First-principles data

Within r2SCAN, TaSrN$_2$ in R$\bar{3}$m is found to have a unit cell volume (hexagonal axes) of 158.1 Å³ and a number of formula units Z of 3.
Within PBE, NiCo$_2$HfSi$_4$ in Pm is found to have a unit cell volume of 107.3 Å³ and a number of formula units Z of 1.
Within MACE-MPA-0 (machine-learned potential), SnRu$_2$CaO$_6$ in R32 is found to have a unit cell volume (hexagonal axes, Z = 3) of 357.3 Å³.
α-VSr$_2$O$_4$ was studied in PBEsol, where its unit cell volume (14 atoms) equals 179.5 Å³.
Within r2SCAN, AlMnSi in P4/mmm is found to have a unit cell volume (Z = 2) of 71.40 Å³.
MgRb$_2$SiS$_4$ in I$\bar{4}$2m was studied in MACE-MPA-0 (machine-learned potential), where its unit cell volume equals 420.3 Å³ and its number of formula units Z equals 2.
Within r2SCAN, CaCu5-type Co$_5$Y is found to have a unit cell volume (6 atoms) of 82.92 Å³ and a volume per atom of 13.82 Å³.
V$_2$BaO$_6$ in P$\bar{3}$1m was studied in r2SCAN+rVV10, where its unit cell volume equals 120.7 Å³ and its number of atoms in the cell equals 9.
Within r2SCAN+rVV10, YBa$_2$NaTe$_4$ in P2/m is found to have a unit cell volume of 292.5 Å³, a number of atoms in the cell of 8 and a volume per atom of 36.56 Å³.
Within PBEsol, Ga$_3$InAu$_4$Hf$_4$ in P$\bar{4}$3m is found to have a unit cell volume of 243.5 Å³ and a number of atoms in the cell of 12.
Within r2SCAN, Ce4 Cu1 O9 in Fmmm is found to have a unit cell volume of 1464 Å³, a number of atoms in the cell of 112 and a volume per atom of 13.07 Å³.
BiPd$_2$Te in Pbcm was studied in r2SCAN, where its unit cell volume (16 atoms) equals 354.7 Å³.
SmLaO$_2$I$_2$ in P4mm was studied in r2SCANh, where its unit cell volume equals 158.3 Å³ and its number of formula units Z equals 1.
Within r2SCAN+rVV10, Bi$_5$Sn$_3$Sc in P3m1 is found to have a unit cell volume of 605.5 Å³ and a number of atoms in the cell of 18.
Ga$_3$AlP$_4$ in Amm2 was studied in r2SCAN, where its unit cell volume equals 342.6 Å³ and its number of formula units Z equals 2.
V$_2$CSn MAX phase in P6$_3$/mmc was studied in r2SCAN, where its unit cell volume (Z = 2) equals 107.9 Å³ and its volume per atom equals 13.49 Å³.
HfNiTi2Si4 in Pm was studied in PBEsol, where its unit cell volume equals 118.1 Å³ and its number of atoms in the cell equals 8.
HfTi$_2$N$_3$ in Immm was studied in r2SCAN, where its unit cell volume (Z = 2) equals 123.4 Å³ and its volume per atom equals 10.28 Å³.
Within PBEsol, Al$_9$NbTa$_2$ in Fmmm is found to have a unit cell volume of 756.6 Å³ and a number of formula units Z of 4.
MgTl2SeSTe2 in P1 was studied in PBEsol, where its unit cell volume equals 218.6 Å³ and its number of formula units Z equals 1.
ZnRuMnV in F$\bar{4}$3m was studied in r2SCAN (remark: doubtful), where its unit cell volume (16 atoms) equals 213.6 Å³ and its volume per atom equals 13.35 Å³.
Within r2SCAN, Bi$_2$AgSrO$_6$ in Cmmm is found to have a unit cell volume (Z = 2) of 313.6 Å³.
CO$_2$ in C222$_1$ was studied in PBE, where its unit cell volume equals 194.6 Å³ and its number of atoms in the cell equals 24.
CaAgP in P21/m was studied in r2SCAN, where its unit cell volume (Z = 6) equals 358.7 Å³.